tetragonal Hf<sub>3</sub>FeAl<sub>12</sub> (space group P4/mmm) / DFT-r2SCAN / elastic constant C<sub>11</sub>: 205 GPa / elastic constant C<sub>12</sub>: 66.2 GPa / elastic constant C<sub>13</sub>: 70.7 GPa / elastic constant C<sub>33</sub>: 186 GPa / elastic constant C<sub>44</sub>: 88.4 GPa / elastic constant C<sub>66</sub>: 76.7 GPa
monoclinic NdAl₃(BO₃)₄ (space group No. 15) / DFT-r2SCAN / elastic constant C<sub>11</sub>: 264 GPa / elastic constant C<sub>12</sub>: 181 GPa / elastic constant C<sub>13</sub>: 142 GPa / elastic constant C<sub>22</sub>: 406 GPa / elastic constant C<sub>23</sub>: 132 GPa / elastic constant C<sub>33</sub>: 292 GPa